| formula | space group | case | functional | remark | result | experiment |
|---|---|---|---|---|---|---|
| L21 Co$_2$MnSn | - | (111) in-plane biaxial strain of +1% | r²SCAN | - | density of states within about 0.2 eV of the Fermi level 0.474 states/eV per atom; mean Fermi velocity 4.585 10⁵ m/s; spin polarisation near the Fermi level 8.04 %; largest spin moment on one atom 3.491 μB; energy relative to the unstrained cell 2.997 meV/atom; mean in-plane stress, positive in tension 3.589 GPa | unstrained Co2MnSn (L2_1, Fm-3m): ordered moment 4 μB (for Mn) |
| MoS$_5$SeSn$_2$ | P3m1 | - | r²SCAN+rVV10 | - | density of states within about 0.2 eV of the Fermi level 0.147 states/eV per atom | - |
| Al$_5$CoCu$_2$NiRu | Amm2 | under uniaxial strain of -1.2% in the [001] direction | r²SCAN | - | density of states within about 0.2 eV of the Fermi level 0.252 states/eV per atom; spin polarisation near the Fermi level 11.12 %; largest spin moment on one atom 0.735 μB | - |
| CoNSc$_3$ | Pm$\bar{3}$m | - | r²SCAN+SOC | doubtful | density of states within about 0.2 eV of the Fermi level 0.992 states/eV per atom; largest spin moment on one atom 1.858 μB; largest orbital moment on one atom, in size 0.069 μB | - |